Calculated properties

Q: What does r²SCAN+rVV10 with HSE06 band edges give for an Ag vacancy defect in C$_6$H$_6$AgNO$_3$S (space group P2$_1$/c) (equilibrated with the crystal's decomposition phases) (remark: further charges may be stable)?
A: The defect formation energy with E$_F$ halfway between the VBM and CBM is -0.27 eV.

Q: What does Stillinger-Weber (force field) give for Hg$_7$Se$_2$Te$_5$ (space group R3m)?
A: The volume per atom is 32.0 Å^3/atom.

Q: What does r2SCAN give for Sc$_3$TiSn$_2$N$_2$ (space group P3m1)?
A: The volume per atom is 16.2 Å^3/atom.

Q: What does r²SCAN+U+rVV10 shifted to the HSE06 gap give for monoclinic FeC$_2$O$_4$·2H$_2$O?
A: The long-wavelength refractive index is 1.65, the electronic part of the relative permittivity (ε$_{el}$) is 2.71, the n at 589 nm is 1.67, the long-wavelength birefringence is 0.278, the birefringence value (Δn) at λ = 589 nm is 0.300 and the Abbe number is 39.

Task: estimate the r²SCAN, harmonic result for Th$_4$CS$_3$ (space group Cmmm).
Answer: min. optical phonon freq. at Γ (DFT-r2SCAN, neg. if imag.) 79 cm-1, highest zone-centre mode frequency from r²SCAN, neglecting LO–TO splitting 355 cm-1, DFT (r2SCAN) frequency of the lowest-lying period-doubling lattice mode (imaginary taken as negative) 48 cm-1, r2SCAN imaginary soft-mode frequency (most negative value, 0 if none) 0 cm-1, max. phonon freq. (r2SCAN) 356 cm-1 and mean phonon wavenumber at the r²SCAN level 190 cm-1

Task: estimate the optB88-vdW result for W$_3$MoAl$_2$C$_2$ (space group P3m1).
Answer: calculated bandgap 0.00 eV

Task: estimate the LAK result for ordered Sn$_{0.1}$Ge$_{0.3}$Si$_{0.6}$ (space group I$\bar{4}$m2) (remark: doubtful: it includes the strain energy of another functional's geometry).
Answer: heat of formation 0.09 eV atom⁻¹

Q: What does r²SCAN + SOC give for hole-type charge carriers in lithium perchlorate (space group Pnma)?
A: The Seebeck coefficient (1e+18 cm⁻³ doping, 600 K) is 791 μV/K, the Seebeck coefficient (1e+19 cm⁻³ doping, 600 K) is 592 μV/K, the Seebeck coefficient (1e+20 cm⁻³ doping, 600 K) is 394 μV/K and the Seebeck coefficient (1e+21 cm⁻³ doping, 600 K) is 199 μV/K.

Task: estimate the r2SCAN result for Ba2Pt4CuSb3 (space group P-4m2).
Answer: volume per atom 23.1 Å^3/atom

Task: estimate the r²SCAN+rVV10 result for Ca$_5$MgTe$_6$ (space group C2/m).
Answer: number of electrons in occupied 5s states per Te atom 1.8, normalized first moment of the occupied Te 5s projected density of states about the VBM -10.18 eV, number of electrons in occupied 5p states per Te atom 5.4 and normalized first moment of the occupied Te 5p projected density of states about the VBM -1.73 eV

Q: What does PBEsol give for W$_2$Pd$_4$CdAu (space group R$\bar{3}$m) (2/2 SL)?
A: The density of states within about 0.4 eV of the Fermi energy is 0.743 states/eV per atom.

Task: estimate the r2SCAN result for ScIrIn (space group P$\bar{6}$2m).
Answer: plasma frequency ω$_p$ 3.48 eV, square root of the mean-square Fermi velocity 3.79 ×10⁵ m/s, electrical resistivity times electron MFP 17.7 ×10⁻¹⁶ Ω m², minimum unscreened plasma frequency 3.27 eV, ħω_p (max) 3.88 eV and ρλ product along the best axis 14.7 ×10⁻¹⁶ Ω m²